compound & symmetry & method & remark & result \\
\hline
Fe$_3$RhSi$_4$ & R3 & PBEsol & - & unit cell volume (hexagonal axes) 271.3 Å³; number of atoms in the cell 24 \\
ordered Sr$_2$Zn$_{0.5}$Cd$_{0.5}$Pb$_2$OS$_6$ & P-4 & r²SCAN+rVV10 & - & unit cell volume 621.1 Å³; number of atoms in the cell 24 \\
Sc$_4$Ga$_3$ & R-3 & r2SCAN & - & unit cell volume (hexagonal axes) 817.3 Å³; number of atoms in the cell 42 \\
(ClO2)IrF6 & Pmmn & r²SCAN+rVV10 & - & unit cell volume (20 atoms) 287.8 Å³ \\
CeFeGe$_2$ & Cmcm & r2SCAN & - & unit cell volume 290.6 Å³; number of atoms in the cell 16 \\
Ni$_{10}$InSn$_5$ & Immm & HSE06 & - & unit cell volume 447.2 Å³; number of formula units Z 2; volume per atom 13.98 Å³ \\
half-Heusler yttrium platinum antimonide & - & r2SCAN & - & unit cell volume (12 atoms) 285.5 Å³ \\
TlHgCl$_3$ & Pnma & revPBE+D3 & D3 may have made this false & unit cell volume 616.8 Å³; number of formula units Z 4 \\
KAg2VO4 & I-42m & PET-MAD-S 1.6+D3(BJ) (machine-learned potential) & doubtful: it relaxed to a cell whose proportions differ from the given one's by over 8% & unit cell volume 237.2 Å³; number of formula units Z 2; volume per atom 14.83 Å³ \\
Au5Al & P4/mmm & MS1 & - & unit cell volume (6 atoms) 99.47 Å³ \\
Ba$_2$CrO$_5$ & C2/m & r2SCAN & - & unit cell volume 580.5 Å³; number of formula units Z 4; volume per atom 18.14 Å³ \\
Ni$_2$TaAl & Fm-3m & r2SCAN & - & unit cell volume (16 atoms) 209.1 Å³ \\
Ca$_6$Pd$_5$Sn & Immm & r2SCAN & - & unit cell volume (Z = 2) 541.4 Å³; volume per atom 22.56 Å³ \\
Sc$_5$Bi$_4$S & Immm & r2SCAN & - & unit cell volume 506.0 Å³; number of atoms in the cell 20 \\
silicon carbide (SiC) & P3m1 & r2SCAN & - & unit cell volume 103.3 Å³; number of formula units Z 5 \\
Ti8MoC6Sb2 & Cm & PBEsol & - & unit cell volume 448.1 Å³; number of atoms in the cell 34 \\